Computed values

NaLa2BiO6 (P21/c); r²SCAN; E_above_hull: 20 meV per atom; E_coh: 5.36 eV per atom; crystallographic density Dx: 6.85 g cm⁻³; formation energy with SOC: -2.490 eV per atom